Q: What does r²SCAN+rVV10 give for La₂SnN (Cccm)?
A: The ΔE_hull is 136 meV/atom, the atomisation energy per atom is 5.31 eV atom⁻¹, the electronic density of states at the Fermi level N(EF) is 0.38 per eV per atom, the γ_bare is 3.56 mJ/(mol K²), the density is 5.97 g cm⁻³ and the heat of formation with spin-orbit effects included is -1.136 eV atom⁻¹.

Task: estimate the r²SCAN+U result for Ni₂CoNpO₈ (Cmmm).
Answer: ΔE_hull 131 meV/atom, electronic density of states at the Fermi level N(EF) 0.23 per eV per atom, γ_bare 6.6 mJ/(mol K²), density 7.14 g cm⁻³ and heat of formation with spin-orbit effects included -1.611 eV atom⁻¹

Task: estimate the DFT-r2SCAN result for Na₃BS₃ (C2/c).
Answer: S_vib(50 K) 25.9 J/(mol K), S_vib(100 K) 74.2 J/(mol K), S_vib(200 K) 154.7 J/(mol K), S_vib(298 K) 211.4 J/(mol K), S_vib(600 K) 323.4 J/(mol K) and S_vib(1000 K) 409.5 J/(mol K)

Task: estimate the PBEsol+DMFT result for TiCr₂AlC₂ (P6₃/mmc) (pressure: 20 GPa).
Answer: electronic heat capacity coefficient 12.372 mJ/(mol K²)

Q: What does DFT-r2SCAN give for Sr₂CaPd₃As₄ (P4̄m2)?
A: The ΔE_hull is 100 meV/atom, the atomisation energy per atom is 3.86 eV atom⁻¹, the electronic density of states at the Fermi level N(EF) is 0.39 per eV per atom, the γ_bare is 9.1 mJ/(mol K²) and the density is 6.34 g cm⁻³.

Q: What does DFT-r2SCAN give for Ni₄Zn₃Si (P4/mmm)?
A: The ΔE_hull is 24 meV/atom, the atomisation energy per atom is 3.79 eV atom⁻¹, the electronic density of states at the Fermi level N(EF) is 0.36 per eV per atom, the γ_bare is 6.80 mJ/(mol K²) and the density is 8.34 g cm⁻³.

Q: What does DFT-r2SCAN give for Ni₃(O₂)₄ (R3̄)?
A: The ΔE_hull is 182 meV/atom, the atomisation energy per atom is 3.89 eV atom⁻¹, the electronic density of states at the Fermi level N(EF) is 0.30 per eV per atom, the γ_bare is 7.8 mJ/(mol K²) and the density is 5.02 g cm⁻³.

Task: estimate the DFT-r2SCAN result for HfZr₃P₄ (P3m1).
Answer: ΔE_hull 1 meV/atom, atomisation energy per atom 6.15 eV atom⁻¹, electronic density of states at the Fermi level N(EF) 0.30 per eV per atom, γ_bare 5.60 mJ/(mol K²), density 6.45 g cm⁻³ and heat of formation with spin-orbit effects included -1.528 eV atom⁻¹

Task: estimate the DFT-r2SCAN result for MnTiVSe₄ (Cm).
Answer: S_vib(50 K) 21.7 J/(mol K), S_vib(100 K) 77.7 J/(mol K), S_vib(200 K) 171.5 J/(mol K), S_vib(298 K) 235.2 J/(mol K), S_vib(600 K) 353.5 J/(mol K) and S_vib(1000 K) 441.7 J/(mol K)

Task: estimate the PBEsol+DMFT result for Nb₄Ga₃ (I4/mmm).
Answer: electronic heat capacity coefficient 14.770 mJ/(mol K²)

Task: estimate the r²SCAN+rVV10 result for Ba(SCN)Cl·H₂O (Pnma).
Answer: S_vib(50 K) 24.8 J/(mol K), S_vib(100 K) 71.2 J/(mol K), S_vib(200 K) 145.6 J/(mol K), S_vib(298 K) 199.2 J/(mol K), S_vib(600 K) 306.4 J/(mol K) and S_vib(1000 K) 392.8 J/(mol K)

Task: estimate the DFT-r2SCAN result for Tl₂Ta₂O₇ (Fd3̄m).
Answer: ΔE_hull 48 meV/atom, atomisation energy per atom 5.90 eV atom⁻¹, electronic density of states at the Fermi level N(EF) 0.04 per eV per atom, γ_bare 1.0 mJ/(mol K²), density 9.78 g cm⁻³ and heat of formation with spin-orbit effects included -2.237 eV atom⁻¹

Task: estimate the r²SCAN+rVV10 result for a-HfO₂-Sc₂O₃-ZrO₂-Al₂O₃ (28.9 mol% ZrO₂, 16.4 mol% Sc₂O₃ and 9.4 mol% Al₂O₃, balance HfO₂) (remark: a learned potential made the glass).
Answer: phonon entropy at 300 K 2.20 k_B per atom and zero-point energy 71.1 meV/atom

Task: estimate the r²SCAN+rVV10 result for Y₂Se (Cmcm).
Answer: ΔE_hull 13 meV/atom, atomisation energy per atom 5.14 eV atom⁻¹, electronic density of states at the Fermi level N(EF) 0.67 per eV per atom, γ_bare 4.74 mJ/(mol K²) and density 5.15 g cm⁻³

Q: What does DFT-r2SCAN give for PrAu2Si2 (I4/mmm)?
A: The S_vib(50 K) is 32.5 J/(mol K), the S_vib(100 K) is 78.5 J/(mol K), the S_vib(200 K) is 145.5 J/(mol K), the S_vib(298 K) is 190.5 J/(mol K), the S_vib(600 K) is 274.5 J/(mol K) and the S_vib(1000 K) is 337.5 J/(mol K).

Task: estimate the r²SCAN+rVV10 result for Eu2SnBr6 (R-3m).
Answer: ΔE_hull 61 meV/atom, atomisation energy per atom 3.67 eV atom⁻¹, electronic density of states at the Fermi level N(EF) 0.15 per eV per atom, γ_bare 3.15 mJ/(mol K²), density 4.78 g cm⁻³ and heat of formation with spin-orbit effects included -1.760 eV atom⁻¹